Calculated properties

compound, symmetry, case, theory, remark, result
Au2Ga2P2SbAs, P2, -, PBEsol, -, lowest optical phonon frequency at Γ (imaginary shown as negative) 40.69 cm-1
Rb2PtSe2, Immm, -, r²SCAN, -, lowest optical phonon frequency at Γ (imaginary shown as negative) 54.05 cm-1; average ε∞ 5.365; orientationally averaged refractive index in the long-wavelength limit 2.316
Li3AgCl4, R3m, +2% biaxial strain in the (0001) plane, PBEsol, -, lowest optical phonon frequency at Γ (imaginary shown as negative) 24.34 cm-1; average ε∞ 2.851; orientationally averaged refractive index in the long-wavelength limit 1.688; Δn (ne − no) -0.015
CuAuZnPbSe4, I-4, -, PET-MAD-S 1.6 (machine-learned potential), -, lowest optical phonon frequency at Γ (imaginary shown as negative) 21.81 cm-1
Al2S3, C2/m, -, r2SCAN+D3(BJ), -, lowest optical phonon frequency at Γ (imaginary shown as negative) 72.67 cm-1
Cu3N, P6_322, in the unit cell of Ni3N, PET-OMat-S (machine-learned potential), -, lowest optical phonon frequency at Γ (imaginary shown as negative) 67.36 cm-1
Na4ZnAs2, R-3m, -, r²SCAN, -, lowest optical phonon frequency at Γ (imaginary shown as negative) 39.10 cm-1
ZrAu5P, P4/mmm, -, HSE06, -, lowest optical phonon frequency at Γ (imaginary shown as negative) -78.13 cm-1
InAl2AsSb2, P3m1, -, r²SCAN, -, lowest optical phonon frequency at Γ (imaginary shown as negative) 39.91 cm-1
In2Ga2NSb3, P3m1, -, PBEsol, -, lowest optical phonon frequency at Γ (imaginary shown as negative) 24.52 cm-1
BaMnGa2Ge, P4/mmm, "(100)-plane biaxial strain: +2.4%, cell clamped out of plane", PBEsol, -, lowest optical phonon frequency at Γ (imaginary shown as negative) 94.55 cm-1
CsLiSnF6, P312, -, SevenNet-0 (machine-learned potential), -, lowest optical phonon frequency at Γ (imaginary shown as negative) 45.83 cm-1
Zr5Sn, Cmmm, -, PBEsol, -, lowest optical phonon frequency at Γ (imaginary shown as negative) 93.59 cm-1
CaCuO2, P4/mmm, [110] axis strained uniaxially by +0.75%, PBEsol, -, lowest optical phonon frequency at Γ (imaginary shown as negative) 115.6 cm-1
Nb2B, R-3m, -, PET-OMAD-S (machine-learned potential), -, lowest optical phonon frequency at Γ (imaginary shown as negative) -70.16 cm-1
Hf3ZrGe4Sb4, I4mm, external pressure of 2 GPa, PBEsol, -, lowest optical phonon frequency at Γ (imaginary shown as negative) 90.25 cm-1
YCoSn2, Cmcm, -, MACE-MPA-0 (machine-learned potential), -, lowest optical phonon frequency at Γ (imaginary shown as negative) 62.46 cm-1
full-Heusler NbRu2Ga, -, -, HSE06, -, lowest optical phonon frequency at Γ (imaginary shown as negative) 199.0 cm-1
ZrCu2Ga, Fm-3m, -, LDA, -, lowest optical phonon frequency at Γ (imaginary shown as negative) 140.8 cm-1
Sr2Rh4NiSb3, P-4m2, -, MACE-MPA-0 (machine-learned potential), -, lowest optical phonon frequency at Γ (imaginary shown as negative) 50.97 cm-1
delafossite ScCuO2, R-3m, "(11-20)-plane biaxial strain: +1.5%, cell clamped out of plane", optB88-vdW, -, lowest optical phonon frequency at Γ (imaginary shown as negative) 129.8 cm-1
Fe3Co4Ga, P4/mmm, -, PBEsol, -, lowest optical phonon frequency at Γ (imaginary shown as negative) 140.9 cm-1
ZnGa2SiAs4, I-42m, (100) in-plane biaxial strain of -2%, r²SCAN, -, lowest optical phonon frequency at Γ (imaginary shown as negative) 79.43 cm-1
V2GaS4, Fd-3m, -, PBEsol, not the ground state, lowest optical phonon frequency at Γ (imaginary shown as negative) -89.66 cm-1
Li2Zn, Cmcm, -, HSE06, -, lowest optical phonon frequency at Γ (imaginary shown as negative) 26.65 cm-1
ordered AlP0.5Sb0.5, P3m1, [11-20] axis strained uniaxially by +3%, r²SCAN, -, "lowest optical phonon frequency at Γ (imaginary shown as negative) 74.70 cm-1; average lattice thermal conductivity at 300 K 32.05 W/m·K; κ_lat ⊥ c at 300 K 36.85 W/m·K; κL,c(300 K) 22.45 W/m·K; mean κ_lat of the monoisotopic crystal at T = 300 K 32.80 W/m·K"
TaIrCo2, Amm2, -, MACE-MPA-0 (machine-learned potential), -, lowest optical phonon frequency at Γ (imaginary shown as negative) 79.34 cm-1
BaSrAg2Ga2, P-3m1, -, MACE-MPA-0 (machine-learned potential), -, lowest optical phonon frequency at Γ (imaginary shown as negative) 59.05 cm-1
KBa2TlI6, R3, -, PET-MAD-S 1.6 (machine-learned potential), -, lowest optical phonon frequency at Γ (imaginary shown as negative) 18.84 cm-1
Cs2K2Cd4AsP3, Cm, -, HSE06, -, lowest optical phonon frequency at Γ (imaginary shown as negative) 41.05 cm-1
L12 MnPt3, Pm-3m, -, AM05, -, lowest optical phonon frequency at Γ (imaginary shown as negative) 127.4 cm-1
MgCdZn2S4, P-42m, "(001)-plane biaxial strain: +2%, cell clamped out of plane", r²SCAN, -, lowest optical phonon frequency at Γ (imaginary shown as negative) 73.76 cm-1